Simulation summary

According to SevenNet-l3i5+D3(BJ) (machine-learned potential), triclinic Hf3TiSe8 (P1) has a V/N of 21.5 Å³ per atom.
According to r²SCAN, orthorhombic PuRuB2 (Pnma) has a free-carrier plasma frequency of 2.13 eV, an rms band velocity at the Fermi level of 2.12 ×10⁵ m/s, a resistivity–mean free path product (ρλ) of 28.0 ×10⁻¹⁶ Ω m², a lowest Drude plasma frequency of 1.54 eV, a maximum plasma frequency of 2.72 eV and a ρλ along the most favorable axis of 18.7 ×10⁻¹⁶ Ω m².
At the GGA-PBEsol level, rhombohedral InGaPAs (R3m) (-4.5% biaxial strain in the (0001) plane, other dimensions held) shows a min. optical phonon freq. at Γ (imag. as negative) of 33.82 1/cm.
At the r²SCAN level, LaPtAl (Pnma) shows a shear modulus of 29.8 GPa, an E-modulus of 81.1 GPa, a Poisson's ratio ν of 0.36, a crystallographic density Dx of 9.18 g cm⁻³, a bulk modulus B of 97.3 GPa and a universal anisotropic index of 0.57.